formula	symmetry	theory	result
Re2GaCsO6	P4/mmm, no. 123	MACE-MPA-0 (machine-learned potential)	conventional cell volume 138.1 Å³; number of atoms in the cell 10
Pt3W	C2/m, no. 12	r²SCAN	cell volume (Z = 4) 243.7 Å³
TaScP2	R-3m, no. 166	PET-OMAD-S (machine-learned potential)	unit cell volume (hexagonal axes, 12 atoms) 199.8 Å³
Co2Cu4Ba4O4SeS3	Amm2, no. 38	PBEsol	volume of the unit cell (36 atoms) 597.9 Å³
In4AlP5	R3m	PBE	cell volume (hexagonal axes) 756.2 Å³; number of formula units Z 3; volume per atom 25.21 Å³
BiSrO2Br	Cmcm, no. 63	r²SCAN+rVV10	conventional cell volume (20 atoms) 413.8 Å³
BeFe4As2	I4/mcm, no. 140	r²SCAN	unit cell volume 355.6 Å³; number of formula units Z 4
Zn2Ni6N	P4/mmm, no. 123	SevenNet-0 (machine-learned potential)	volume of the conventional unit cell (9 atoms) 99.12 Å³; volume per atom 11.01 Å³
C10H8Br2Fe	P21	r²SCAN+rVV10	conventional cell volume 471.7 Å³; number of atoms in the cell 42
GaAs	-	PET-OMAD-S (machine-learned potential)	conventional cell volume (Z = 4) 181.7 Å³
CuAu-I ordered InGaAs2	P-4m2	LDA	cell volume 99.42 Å³; number of formula units Z 1
MgCaSb	I4/mmm, no. 139	PBEsol	volume of the unit cell (Z = 4) 312.9 Å³
Ga7Fe21O40	C2, no. 5	r²SCAN+U	volume of the unit cell 1470 Å³; number of formula units Z 2
Ga4TeSeS2	Pm, no. 6	PBE	cell volume V 217.0 Å³; number of formula units Z 1
InCu2Au2	C2/m, no. 12	HSE06	conventional cell volume (10 atoms) 161.3 Å³
Y2Te3	Pnma, no. 62	r²SCAN+rVV10	cell volume 604.2 Å³; number of formula units Z 4; volume per atom 30.21 Å³
NiCu5	C2/m	EAM (force field)	cell volume V (12 atoms) 141.1 Å³
Sc4GaInN6	Cm, no. 8	PET-OMat-S (machine-learned potential)	unit cell volume (Z = 2) 325.0 Å³
Cs2PtGeO4	P42/n	HSEsol	cell volume (Z = 8) 1443 Å³; volume per atom 22.54 Å³
Ir6ZrCaSi4	P6/mmm, no. 191	PBE	cell volume (12 atoms) 194.3 Å³
IrSBr	Pmmn, no. 59	r²SCAN+rVV10	cell volume 131.7 Å³; number of formula units Z 2
InN	P-6m2	r²SCAN	unit cell volume 26.12 Å³; number of atoms in the cell 2
PuCaLiO5	C2/c, no. 15	r²SCAN+U	cell volume V 441.9 Å³; number of formula units Z 4; volume per atom 13.81 Å³
ScBe5	P6/mmm, no. 191	rMS-RPBEl	unit cell volume 64.24 Å³; number of formula units Z 1; volume per atom 10.71 Å³